When Ba3As2P4N8O6 [P-1] (-1.2% uniaxial strain along [001]) is calculated with DFT (PBEsol), the strain energy is 0.910 meV per atom and the longitudinal stress in uniaxial tension (+) or compression (−) is -1.785 GPa.

When Se on As's site in RbGe3As3 [Pnma] (site 4c at 0.12 0.25 0.42) is calculated with r²SCAN+rVV10 with HSE06 band edges, the zero-phonon energy for hole capture at a centre of charge -1 is 0.66 eV, the E_rel (h⁺ capture at q = -1) is 0.39 eV, the mean phonon energy ħω for hole capture at q = -1 is 12 meV, the lower-bound estimate of the Huang–Rhys parameter S for hole trapping in charge state -1 is 33.6 and the classical barrier ΔEb for non-radiative hole capture in the -1 charge state is 0.04 eV.

We ran r²SCAN-L on beryllium magnesium cadmium telluride (BeMg2CdTe4) [Cm, no. 8] and found that its ΔEf is -0.7 eV atom⁻¹.

We ran DFT (r2SCAN) on a neutral Li interstitial defect (Li_i) in ordered Sc0.125In0.875N [C2/m, no. 12] (32-atom cell) and found that its maximum host-atom displacement is 0.289 Å.